Calculated properties

1. Zr₂CuAl₅ (Pbam, orthorhombic): r2SCAN total magnetic moment per formula unit 0.00 μB
2. In8SbP7 (F-43m): r2SCAN+rVV10 total magnetic moment per formula unit 0.00 μB
3. Ta₂Fe₃Co₄Pd₉ (P4/mmm, tetragonal): r2SCAN (remark: the magnetic order is undecided) total magnetic moment per formula unit 13.03 μB
4. SrU₂S₄ (I4̄2d, tetragonal): PBE total magnetic moment per formula unit 6.00 μB
5. BaBi₃ (Pm3̄m, cubic): r2SCAN+rVV10 total magnetic moment per formula unit 0.00 μB
6. Ta₂WFeB₃ (Cmcm, orthorhombic): PBE total magnetic moment per formula unit 0.00 μB
7. BiNiTeO6 (P-31c): r2SCAN+U total magnetic moment per formula unit 1.00 μB
8. WRe3Se5Te3 (P3m1): HSE06 (remark: another spin order may be lower) total magnetic moment per formula unit 2.11 μB
9. Mg₂BeO₃ (Pm, monoclinic): r2SCAN total magnetic moment per formula unit 0.00 μB
10. Heusler Ru₂MnSi: r2SCAN total magnetic moment per formula unit 0.00 μB
11. MnFeO2(OH)2 (P21): r2SCAN total magnetic moment per formula unit 0.00 μB
12. Cs₃TaS₄ (Pnma, orthorhombic): HSE06 total magnetic moment per formula unit 0.00 μB
13. Mn₂STe (Pmc2₁, orthorhombic): vdW-DF-C09 (remark: another spin order may be lower) total magnetic moment per formula unit 9.82 μB
14. MgNiO₂ (R3̄m, rhombohedral): r2SCAN+U total magnetic moment per formula unit 0.00 μB
15. PbV₂Cl₆ (R3, rhombohedral): r2SCAN+rVV10 total magnetic moment per formula unit 0.00 μB
16. Mg₂Rh₃Ir₃C (R3m, rhombohedral): r2SCAN total magnetic moment per formula unit 0.00 μB
17. Ac5Ge3 (P63/mcm): r2SCAN (remark: the magnetic order is undecided) total magnetic moment per formula unit 0.66 μB
18. perovskite RbMnF3 (Pm-3m): r2SCAN+U total magnetic moment per formula unit 0.00 μB
19. W₃Mn (R3̄m, rhombohedral): vdW-DF-C09 (remark: another spin order may be lower) total magnetic moment per formula unit 1.20 μB
20. Zn2V4O9 (C2/c): r2SCAN+U (remark: the magnetic order is undecided) total magnetic moment per formula unit 0.00 μB
21. CdIn4Sb4Se (Cm): r2SCAN total magnetic moment per formula unit 0.00 μB
22. ScOI (C2/m): r2SCAN+rVV10 total magnetic moment per formula unit 0.00 μB
23. GdMn₃V₄O₁₂ (Im3̄, cubic): r2SCAN+U total magnetic moment per formula unit 27.0 μB
24. MnZrO₃ (R3c, rhombohedral): r2SCANh total magnetic moment per formula unit 0.00 μB
25. Na₆Ca(SO₄)₄ (P1̄, triclinic): r2SCAN+rVV10 total magnetic moment per formula unit 0.00 μB
26. orthorhombic perovskite KCaF₃: r2SCAN total magnetic moment per formula unit 0.00 μB
27. LaSc₃Si₃ (P6₃/mmc, hexagonal): r2SCAN total magnetic moment per formula unit 0.00 μB
28. Li2OsO3 (C2/m): r2SCAN total magnetic moment per formula unit 0.00 μB
29. MoFe₄ (I4/m, tetragonal): optPBE-vdW total magnetic moment per formula unit 8.30 μB
30. CaYSi₂ (Pmma, orthorhombic): r2SCAN total magnetic moment per formula unit 0.00 μB
31. SnGe3Te4 (R3m): r2SCAN+rVV10 total magnetic moment per formula unit 0.00 μB
32. AlTi₆O₃ (R3̄m, rhombohedral): r2SCAN total magnetic moment per formula unit 0.00 μB